DFT results

- Ti3Mo5 [Im-3m, No. 229]: SevenNet-l3i5 (machine-learned potential) cell volume per atom 16 Å3/atom
- NbTa2Mo [F-43m, No. 216]: PET-OMAD-S (machine-learned potential) cell volume per atom 17 Å3/atom
- lacunar spinel GaNb4S8: HSEsol magnetic moment 0.0 μ_B/atom
- La2Pd4Ge3P [P-4m2, No. 115]: r2SCAN zz component of the La electric-field-gradient tensor in its principal axis system -1.97 ×10²¹ V/m², (Vxx − Vyy)/Vzz at the La site 0.39, unsigned quadrupole coupling constant (QCC) of La 9.80 MHz, highest La NQR frequency 2.07 MHz, zz component of the P electric-field-gradient tensor in its principal axis system -3.95 ×10²¹ V/m², (Vxx − Vyy)/Vzz at the P site 0.00
- LaNiSiH [P4/nmm, No. 129]: r2SCAN minimum nickel–silicon bond distance d_min 2.29 Å, minimum lanthanum–hydrogen bond distance d_min 2.46 Å
- cadmium oxide [P42/mnm, No. 136]: r2SCAN energy above the convex hull 107 meV per atom, cohesive energy (E_coh) 3.10 eV atom⁻¹, density 6.28 g cm⁻³; vs experiment: CdO (Fm-3m): cohesive energy 3.209 eV per atom; CdO (cubic, Fm-3m): density 8150 kg/m³, or 8.15 g/cm³ (298 K)
- C4H8CaO10P2 [P2/c]: r²SCAN+rVV10 H 1s orbital occupancy per atom 0.5, occupied H 1s band center relative to the valence band maximum -5.53 eV, C 2p orbital occupancy per atom 2.5, occupied C 2p band center relative to the valence band maximum -4.40 eV, P 3p orbital occupancy per atom 1.3, occupied P 3p band center relative to the valence band maximum -5.01 eV
- ScHfSb [P4/nmm, No. 129]: r2SCAN elastic tensor component C11 120 GPa, elastic tensor component C12 76.1 GPa, elastic tensor component C13 71.0 GPa, elastic tensor component C33 177 GPa, elastic tensor component C44 39.4 GPa, elastic tensor component C66 76.6 GPa
- AgInTeS [Cc, No. 9]: HSE06 + spin-orbit coupling intrinsic conductivity per unit relaxation time (σ/τ) at T = 600 K 7.3e-05 ×10¹⁸ per Ω m s, intrinsic conductivity per unit relaxation time (σ/τ) at T = 900 K 0.0053 ×10¹⁸ per Ω m s
- 4H-silicon carbide [P63mc, No. 186], H_{i}–V_{C} center: HSE06 pairing energy (p-type limit, EF = Ev, positive = bound) 0.83 eV, pairing energy (EF = Ev + Eg/2, positive = bound) 2.34 eV, pairing energy (n-type limit, EF = Ec, positive = bound) 0.72 eV, pairing energy (neutral pair from neutral constituents, positive = bound) 3.00 eV
- Bi3S4Cl [C2/m]: r²SCAN+rVV10 Bi 6s orbital occupancy per atom 2.0, occupied Bi 6s band center relative to the valence band maximum -10.22 eV, Bi 6p orbital occupancy per atom 2.1, S 3p orbital occupancy per atom 4.6, occupied S 3p band center relative to the valence band maximum -2.60 eV, Cl 3p orbital occupancy per atom 5.6
- Fe3Co3Rh2 [R-3m]: r2SCAN calculated band-gap energy 0.0 eV
- plattnerite (lead dioxide): r2SCAN unit-cell parameter a 4.985 Å, lattice parameter c 3.405 Å, density 9.387 g cm⁻³, avg. NN distance rNN 2.166 Å; vs experiment: a = 4.961, c = 3.385 Å (β, rutile structure, powder diffraction), density 9.4 g/cm³ (plattnerite (tetragonal))
- SrMg2O3 [Immm, No. 71]: HSE06 calculated minimum direct band gap 4.98 eV, calculated band gap with SOC 4.98 eV
- C18H10F12I2N2 [P-1, No. 2]: r²SCAN+rVV10 elastic tensor component C11 22.8 GPa, elastic tensor component C12 11.6 GPa, elastic tensor component C13 11.5 GPa, elastic tensor component C22 27.7 GPa, elastic tensor component C23 15.8 GPa, elastic tensor component C33 21.2 GPa
- Tl3TaS4 [I-43m, No. 217]: r²SCAN+rVV10 G-modulus 7 GPa, elastic modulus (E) 19 GPa
- CsMo3Se3 [P63/m, No. 176], hole-type charge carriers: r²SCAN + spin-orbit coupling (remark: The undoped crystal's own electrons and holes change the coefficient by 10 μV/K or more up to 10²⁰ per cm³ at 300 K, up to 10²⁰ at 600 K and up to 10²⁰ at 900 K, and the second set's often at heavier doping and lower temperature too. Those values, of which some even have their sign reversed, hang on the gap, and on giving electrons and holes the same relaxation time. r2SCAN usually makes a gap too narrow. HSE06 gives these bands a gap of 0.02 eV) peak relaxation-time-normalized power factor at 600 K 0.82 ×10¹⁰ W/(m K² s), peak relaxation-time-normalized power factor at 900 K 0.060 ×10¹⁰ W/(m K² s)
- amorphous Zn0.42Sn0.31Ga0.22In0.05O1.445: r²SCAN+rVV10 (remark: a learned potential made the glass) Born effective charge averaged over Ga atoms 2.99 e, Born effective charge averaged over In atoms 3.28 e, Born effective charge averaged over O atoms -2.06 e, Born effective charge averaged over Sn atoms 3.97 e, Born effective charge averaged over Zn atoms 2.19 e
- BaMg2InGa [I4mm, No. 107]: r2SCAN density of states at the Fermi level 0.42 per eV per atom
- SrDy2O4 [Pnma, No. 62]: r²SCAN0 formation energy -3.7 eV atom⁻¹
- P6/mmm BaAg5(0001) on Fm-3m PtIn2(111): r²SCAN+rVV10 work of separation 1.64 J m-2, closest atomic contact across the interface 2.62 Å, contact potential difference -0.208 eV
- CaYSc2S4 [P2/m]: r2SCAN elastic tensor component C11 163 GPa, elastic tensor component C12 47.1 GPa, elastic tensor component C13 63.8 GPa, elastic tensor component C22 162 GPa, elastic tensor component C23 65.9 GPa, elastic tensor component C33 149 GPa
- La3NiPt2Sn3 [P-62m]: r2SCAN lightness (L*) 75, a* value 5, b* value 1, CIELAB chroma C* 5
- ScMg2Zn6 [P6/mmm, No. 191]: r2SCAN zz component of the Sc electric-field-gradient tensor in its principal axis system -0.30 ×10²¹ V/m², (Vxx − Vyy)/Vzz at the Sc site 0.00, unsigned quadrupole coupling constant (QCC) of Sc 1.57 MHz, highest Sc NQR frequency 0.337 MHz, zz component of the Mg electric-field-gradient tensor in its principal axis system -0.29 ×10²¹ V/m², (Vxx − Vyy)/Vzz at the Mg site 0.00
- FrLiPo [P4/nmm], at 300 K: r²SCAN+rVV10 frequency at 50% cumulative lattice thermal conductivity for 100 nm grains 27 cm-1, frequency at 90% cumulative lattice thermal conductivity for 100 nm grains 57 cm-1
- monoclinic neodymium dititanate [P21, No. 4]: r2SCAN elastic tensor component C11 319 GPa, elastic tensor component C12 149 GPa, elastic tensor component C13 114 GPa, elastic tensor component C22 277 GPa, elastic tensor component C23 86.3 GPa, elastic tensor component C33 201 GPa
- (112)-oriented alpha-magnesium sulfate surface, top layer O, then O and O, from the bulk band edges: HSE06 surface EA 1.7 eV
- lithium hexatitanate [C2/m, No. 12], C_{O}, Wyckoff 4i, x = 0.3, y = 0, z = 0.57, growth conditions giving the defect its lowest formation energy: r²SCAN with HSE06 band edges (remark: further charges may be stable) formation energy at the VBM for charge state +4 -8.36 eV, formation energy at the VBM for charge state +3 -4.64 eV, formation energy at the VBM for charge state +2 -1.54 eV, formation energy at the VBM for charge state +1 1.73 eV, formation energy at the VBM for charge state 0 4.77 eV, formation energy at the VBM for charge state -1 7.78 eV
- Sc3Au2Al [P4/mmm, No. 123]: r2SCAN G-modulus 39.5 GPa, elastic modulus (E) 105 GPa, lateral contraction ratio ν 0.33, density 7.93 g cm⁻³, bulk modulus of elasticity 101 GPa, universal anisotropy index A^U 1.1
- C22H28N6O8Zn [P-1]: r²SCAN+rVV10 zz component of the Zn electric-field-gradient tensor in its principal axis system -4.35 ×10²¹ V/m², (Vxx − Vyy)/Vzz at the Zn site 0.46, unsigned quadrupole coupling constant (QCC) of Zn 12.8 MHz, highest Zn NQR frequency 3.71 MHz
- LaYAg2 [Amm2, No. 38]: PBEsol cell volume per atom 26 Å3/atom
- Y10RhCd3 [P63/mmc, No. 194]: r2SCAN bulk elastic modulus 54 GPa